strontium nickel oxide (Sr4Ni3O9) [#174]
functional: r2SCAN
total magnetic moment: 0.00 μB per formula unit